Simulation summary

SrZnO2 (Pnma) / r2SCAN+U, scaled to measurement / energy of Mn²⁺'s emission from r2SCAN+U 2.20 eV
Sn₃Ni₂Co₂Zr₃ (I-4m2, #119), double counting: fixed, bands: r2scan, kelvin: 600 / r2SCAN+DMFT at 600 K with a fixed double counting / magnetic ions' share of the states at the poorer edge of the gap by DMFT, taken as 0 if there is no gap or a wide band sets it 0.00 %
AlCaB₁₄ (Imma, #74) / r2SCAN meta-GGA / permittivity at 633 nm (ε1) 5.9 / permittivity at 633 nm (ε2) 2.3
RhNiBaSb₂ (I-4m2, #119) / r2SCAN meta-GGA / interband ε2 (0.5 eV) 28 / interband ε2 (0.75 eV) 21 / interband ε2 (1 eV) 24 / interband ε2 (1.25 eV) 22 / interband ε2 (1.5 eV) 12 / interband ε2 (2 eV) 9.5
MgSr₂TeO₆ (C2/m, #12), Te on the Mg site / r2SCAN with HSE06 band edges (remark: further charges may be stable) / emission width at 300 K (electron capture at charge +4) 0.58 eV
Li₃NaSiO₄ (I4₁/a, #88), vacancy on the O sublattice, 16f site at (0.1, 0.41, 0.45) / r2SCAN with HSE06 band edges (remark: further charges may be stable) / emission width at 300 K (electron capture at charge +1) 0.82 eV
MnGaMoO6 (P42nm), at 300 K / r2SCAN+U / lattice thermal conductivity within one 100 nm grain (a) 9.4 W/(m K) / lattice thermal conductivity within one 100 nm grain (b) 9.4 W/(m K) / lattice thermal conductivity within one 100 nm grain (c) 9.9 W/(m K)
33R-SiC(10-11) slab (R3m, #160), terminated by SiC over SiC and SiC / r2SCAN meta-GGA / work function 4.87 eV; vs expt.: SiC (phase not stated): work function = 3.5 eV (effective Richardson value, thermionic emission)
Ca₂As (R-3m, #166) / optB86b-vdW / density 2.45 g/cm³ / energy above competing phases 181 meV/atom / states at Fermi level 0.93 per eV per atom
AlInHg₂Cl₄ (Cm, #8) / RPA@r2SCAN (remark: doubtful: it includes the strain energy of another functional's geometry) / formation energy -1.13 eV/atom
AgNiSb₂ (P-3m1, #164) / r2SCAN meta-GGA / states at the Fermi level per eV per atom of its element (Ni 3d) 0.33 / states at the Fermi level per eV per atom of its element (Ag 4d) 0.054 / states at the Fermi level per eV per atom of its element (Sb 5s) 0.053 / states at the Fermi level per eV per atom of its element (Sb 5p) 0.33
NpPbNaBr₆ (P-31c, #163) / r2SCAN+rVV10 / electron density of states mass 13 m_e / effective density of conduction states at 300 K 1.2e+21 per cm³ / distance to the next conduction band of its spin 0.00 eV / distance to the conduction bottom of the other spin 0.67 eV / hole mass 41 m_e / hole density of states mass 9.7 m_e
Ni₂CoCr (I-4m2, #119) / r2SCAN meta-GGA / colour CIELAB (L*) 84 / colour CIELAB (a*) 0.00 / colour CIELAB (b*) 0.00 / colour CIELAB (C*) 0.00
MoTeS4 (P2/m) / HSEsol / largest spin moment on one atom 1.855 μB
Ga₆InAs₃Sb₄ (R3m, #160), -3% (0001) biaxial strain / DFT (PBEsol) / volume 25.7 Å³/atom
Sn₃Ca₄Sr₃N₂ (Cmmm, #65) / r2SCAN meta-GGA / field gradient Vzz (N) 1.63 ×10²¹ V/m² / field gradient's asymmetry (N) 0.93 / quadrupole coupling size (N) 0.807 MHz / highest NQR line (N) 0.793 MHz